DFT results

Calculations on tetragonal tricopper silicide (I4/mmm) (non-spin-polarized) with r2SCAN yield a formation energy of -0.04 eV/atom. Experimentally, Cu3Si (phase not stated) has a formation enthalpy of -13.6 kJ/mol, or -0.0352 eV/atom.
With TM, we obtain for Sr2ZnTe2F2 (P-4m2) (+2.4% biaxial strain in the (100) plane) a volume of 24.3 Å³/atom.
With HSE06, we obtain for trigonal Ba$_3$In$_2$Te$_4$ (P$\bar{3}$m1) a calculated band gap of 1.44 eV.
Calculations on trigonal K$_2$Mg$_2$Ge$_2$O$_7$ (P$\bar{3}$1m) with r2SCAN yield an electron density of states mass of 0.42 m_e, an effective density of conduction states at 300 K of 6.8e+18 per cm³, a distance to the next conduction band of 2.50 eV, a hole mass of 3.4 m_e, a hole density of states mass of 6.1 m_e and an effective density of valence states at 300 K of 3.8e+20 per cm³.
With r2SCAN with HSE06 band edges, we obtain for TiRu on top of α-Ga$_2$O$_3$(0001) (remark: this method failed its lab check) an electron barrier of 0.18 eV and a hole barrier of 4.45 eV.
With r2SCAN, we obtain for Ga at a substitutional site neighboring N at a substitutional site in germanium a lowest energy found relative to the nearest pair (charge 0, 4.01 Å apart) of 0.56 eV, a lowest energy found relative to the nearest pair (charge 0, 4.71 Å apart) of 0.68 eV and a lowest energy found relative to the nearest pair (charge 0, 5.68 Å apart) of 0.68 eV.
With r2SCAN shifted to the HSE06 gap, we obtain for PaTaO5 (C2/c) a refractive index at long wavelengths of 2.11, an electronic permittivity of 4.45, a refractive index at 589 nm of 2.16, a birefringence at long wavelengths of 0.128, a birefringence at 589 nm of 0.134 and a Abbe number of 28.
Calculations on triclinic Cu$_2$RhTeO$_6$ (P$\bar{1}$) with r2SCAN yield an effective density of valence states at 300 K of 2.7e+20 per cm³, a distance to the next valence band of its spin of 0.03 eV and a distance to the valence top of the other spin of 0.27 eV.